Calculated properties

Ca₅Hg₃ in I4/mcm was studied in r²SCAN, where its unit-cell volume equals 981.8 Å³, its number of atoms in the cell equals 32 and its volume per atom equals 30.68 Å³.
Al₃P₂Sb in Cc was studied in MACE-MPA-0+D3(BJ) (machine-learned potential), where its cell volume V equals 542.3 Å³, its number of formula units Z equals 4 and its volume per atom equals 22.60 Å³.
Within r2SCAN+U, manganese orthotitanate in Imma is found to have a cell volume V (Z = 4) of 326.8 Å³.
Ge2SSe in Pmc21 was studied in rev-vdW-DF2, where its volume of the unit cell equals 177.9 Å³ and its number of formula units Z equals 2.